Computed values

| formula | symmetry | method | bulk modulus [GPa] |
|---|---|---|---|
| BaCd₄S₅ | No. 115 | r²SCAN+rVV10 | 59 |